Calculated properties

Task: estimate the r²SCAN result for SrMnRuAs2 (space group I-4m2).
Answer: C11 136 GPa, C12 47.2 GPa, C13 56.0 GPa, C33 85.8 GPa, C44 31.0 GPa and C66 47.7 GPa

Q: What does r²SCAN give for Ca2MgMoO6 (space group P21/c)?
A: The C11 is 256 GPa, the C12 is 99.9 GPa, the C13 is 92.7 GPa, the C22 is 251 GPa, the C23 is 92.7 GPa and the C33 is 261 GPa.

Task: estimate the r²SCAN result for Nd2MoO4(SeO3)2 (space group P-1).
Answer: C45 5.0 GPa, C46 2.1 GPa and C56 5.8 GPa

Q: What does r²SCAN give for Ti2VAlC (space group P4/mmm)?
A: The C11 is 356 GPa, the C12 is 67.0 GPa, the C13 is 84.3 GPa, the C33 is 306 GPa, the C44 is 101 GPa and the C66 is 86.4 GPa.

Q: What does r2SCAN+U give for Cu2Fe5(PO4)6 (space group P-1)?
A: The C44 is 57.0 GPa, the C55 is 55.3 GPa, the C66 is 56.8 GPa, the C14 is -8.2 GPa, the C15 is -10.2 GPa and the C16 is 5.6 GPa.

Q: What does r2SCAN+rVV10 give for C12H6Br4 (space group C2/c)?
A: The C11 is 21.5 GPa, the C12 is 8.2 GPa, the C13 is 8.2 GPa, the C22 is 13.9 GPa, the C23 is 3.3 GPa and the C33 is 31.4 GPa.

Task: estimate the r²SCAN result for LiEu4B3N6 (space group Im-3m).
Answer: C11 135 GPa, C12 56.0 GPa and C44 44.0 GPa

Task: estimate the r²SCAN result for Mg2Ag4Au3 (space group C2/m).
Answer: C11 145 GPa, C12 91.7 GPa, C13 75.9 GPa, C22 131 GPa, C23 99.3 GPa and C33 144 GPa

Task: estimate the r²SCAN result for Sc2Zr3NbN6 (space group C2/m).
Answer: C46 29.2 GPa

Task: estimate the r2SCAN+U result for MnFe3Sb2(PO4)6 (space group P1).
Answer: C45 -3.7 GPa, C46 3.4 GPa and C56 3.8 GPa

Task: estimate the r²SCAN result for La5Pd2Bi (space group I4/mcm).
Answer: C11 61.5 GPa, C12 49.4 GPa, C13 40.8 GPa, C33 65.6 GPa, C44 13.3 GPa and C66 11.8 GPa

Task: estimate the r²SCAN result for NdTaO4 (space group C2/c).
Answer: C46 -2.7 GPa

Q: What does r2SCAN+rVV10 give for C22H16N2O (space group P1)?
A: The C24 is -2.0 GPa, the C25 is 1.7 GPa, the C26 is -3.8 GPa, the C34 is 3.5 GPa, the C35 is 0.9 GPa and the C36 is 4.3 GPa.

Q: What does r2SCAN+rVV10 give for Co(ClO4)2 (cobalt diperchlorate) (space group R-3)?
A: The C11 is 64.4 GPa, the C12 is 15.1 GPa, the C13 is 12.0 GPa, the C33 is 31.0 GPa, the C44 is 23.2 GPa and the C14 is -1.0 GPa.

Task: estimate the r²SCAN result for ZrAs2 (zirconium diarsenide) (space group Pnma).
Answer: C44 61.0 GPa, C55 78.9 GPa and C66 101 GPa

Q: What does r2SCAN+rVV10 give for Ca3Ag2Sn2P4 (space group P-3m1)?
A: The C11 is 114 GPa, the C12 is 61.1 GPa, the C13 is 20.0 GPa, the C33 is 62.0 GPa, the C44 is 13.2 GPa and the C14 is -0.7 GPa.